We ran DFT (PBEsol) on Cr5Rh (P4/mmm) (remark: doubtful) and found that its conventional cell volume (Z = 1) is 70.35 Å³.
We ran DFT-LDA on AgCu4NiAl2 (Pm) and found that its conventional cell volume is 97.50 Å³, its number of formula units Z is 1 and its volume per atom is 12.19 Å³.
We ran r2SCAN meta-GGA on Ta2Pt2S6TeSe (Cm) and found that its conventional cell volume is 513.4 Å³ and its number of formula units Z is 2.
We ran r2SCAN+rVV10 on YC (P-6m2) and found that its conventional cell volume is 65.04 Å³, its number of formula units Z is 2 and its volume per atom is 16.26 Å³.
When ZnBa$_{2}$ (C2/m) is calculated with r2SCAN meta-GGA, the conventional cell volume (6 atoms) is 261.3 Å³ and the volume per atom is 43.54 Å³.
When HfMnH$_{6}$ (R$\bar{3}$m) is calculated with HSE06 hybrid DFT, the conventional cell volume (hexagonal axes, 24 atoms) is 155.3 Å³.
We ran r2SCAN meta-GGA on RhPSe (P2$_{1}$3) and found that its conventional cell volume (12 atoms) is 197.8 Å³.
When PtV (Pmma) is calculated with r2SCAN meta-GGA, the conventional cell volume is 171.8 Å³ and the number of atoms in the cell is 12.